First-principles data

Task: estimate the r2SCAN+rVV10 result for CuC3N3H4Br (P-1, triclinic).
Answer: hole density of states mass 14 m_e, effective density of valence states at 300 K 1.2e+21 per cm³ and distance to the next valence band 0.03 eV

Q: What does r2SCAN+rVV10 give for K4IBr3 (Cmmm)?
A: The electron density of states mass is 0.37 m_e, the effective density of conduction states at 300 K is 5.7e+18 per cm³, the distance to the next conduction band is 0.99 eV, the hole mass is 2.3 m_e, the hole density of states mass is 4.1 m_e and the effective density of valence states at 300 K is 2.1e+20 per cm³.

Q: What does HSE06 give for Rb3Bi2NpS6 (C2/m)?
A: The computed band gap is 2.06 eV.

Q: What does r2SCAN give for MnCuGa (P63/mmc)?
A: The largest spin moment within a sphere is 3.85 μB and the best other order less best altermagnet is -52 meV per magnetic atom.

Task: estimate the HSE06 result for lithium on the zinc site complexed with lithium at an interstitial site in B4 ZnO.
Answer: net spin moment (charge 0) 0 μB

Q: What does r2SCAN give for LaCuSn (P63mc, hexagonal) (remark: doubtful: this method may have relaxed the cell to another structure than the given one)?
A: The density of states within about 0.2 eV of the Fermi level is 0.289 states/eV per atom, the shear modulus (Hill average) is 43.29 GPa, the Young's modulus (Hill average) is 107.8 GPa, the elastic constant C11 is 148.4 GPa, the elastic constant C12 is 50.07 GPa and the elastic constant C13 is 44.07 GPa.

Q: What does PBE0 give for C on Al's site next to Zn on Al's site in α-Al2O3 (R-3c) (remark: C_Al–Zn_Al(-3) has rearranged away from the named sites; the host may rearrange around C_Al–Zn_Al(-3); the host may rearrange around C_Al(-2))?
A: The binding energy (positive if they attract) (C_Al(-2) + Zn_Al(-1) → C_Al–Zn_Al(-3)) is 0.12 eV.

Q: What does SCAN+rVV10 give for Cr2Ru3Rh3Zn4 (Pmmm, orthorhombic) (superlattice period 1 + 1)?
A: The density of states within about 0.4 eV of the Fermi level is 0.719 states/eV per atom, the spin polarisation near the Fermi level is 29.30 % and the largest spin moment on one atom is 2.041 μB.

Q: What does r2SCAN give for Ti2Mo2Ru (I4/mmm, tetragonal)?
A: The bulk modulus is 216 GPa.

Task: estimate the r2SCAN result for CaHf2Zr3N6 (C2/m).
Answer: states at the Fermi level 0.21 per eV per atom

Q: What does WC give for TiVZn4 (P4/mmm)?
A: The density of states within about 0.2 eV of the Fermi level is 0.574 states/eV per atom.

Q: What does r2SCAN+rVV10 give for La4Bi2SbSe (P2/m, monoclinic)?
A: The interband ε2 (0.5 eV) is 0.92, the interband ε2 (0.75 eV) is 0.56, the interband ε2 (1 eV) is 0.64, the interband ε2 (1.25 eV) is 3.0, the interband ε2 (1.5 eV) is 6.3 and the interband ε2 (2 eV) is 8.6.

Q: What does r2SCAN, from the optical spectrum give for RbNaMgSb (P4/nmm, tetragonal)?
A: The plasma energy of the free electrons is 2.47 eV.

Q: What does SevenNet-l3i5 (machine-learned potential) give for CdHg4SeTe4 (R3m, rhombohedral) (+3% (11-20) biaxial strain)?
A: The energy relative to the unstrained cell is 11.28 meV/atom and the mean in-plane stress, positive in tension is 1.675 GPa.

Task: estimate the r2SCAN result for the (001) face of PrPdHg5 (P4/mmm, tetragonal).
Answer: surface energy 0.59 J/m2

Task: estimate the r2SCAN result for La3Co2Al3 (C2/m).
Answer: states at the Fermi level per eV per atom of its element (La 5d) 0.44, states at the Fermi level per eV per atom of its element (La 4f) 0.062, states at the Fermi level per eV per atom of its element (Co 3d) 0.51 and states at the Fermi level per eV per atom of its element (Al 3p) 0.32